Compound & Space group & Functional & Result \\
\hline
CaB$_2$S$_4$ & Cc, No. 9 & DFT-r2SCAN & stiffness matrix element C$_{11}$ 52.7 GPa; stiffness matrix element C$_{12}$ 27.2 GPa; stiffness matrix element C$_{13}$ 22.8 GPa; stiffness matrix element C$_{22}$ 50.8 GPa; stiffness matrix element C$_{23}$ 25.2 GPa; stiffness matrix element C$_{33}$ 92.8 GPa \\
strontium hafnium tin oxide (Sr$_2$HfSnO$_6$) & P2$_1$/c, No. 14 & DFT-r2SCAN & stiffness matrix element C$_{46}$ 0.8 GPa \\
zirconium gold antimonide (Zr$_6$AuSb$_2$) & P-62m, No. 189 & DFT-r2SCAN & stiffness matrix element C$_{11}$ 211 GPa; stiffness matrix element C$_{12}$ 89.4 GPa; stiffness matrix element C$_{13}$ 83.9 GPa; stiffness matrix element C$_{33}$ 169 GPa; stiffness matrix element C$_{44}$ 72.1 GPa \\
Mg-Au compound Mg$_3$Au$_5$ & Cmmm, No. 65 & DFT-r2SCAN & stiffness matrix element C$_{11}$ 128 GPa; stiffness matrix element C$_{12}$ 111 GPa; stiffness matrix element C$_{13}$ 87.4 GPa; stiffness matrix element C$_{22}$ 139 GPa; stiffness matrix element C$_{23}$ 82.3 GPa; stiffness matrix element C$_{33}$ 133 GPa \\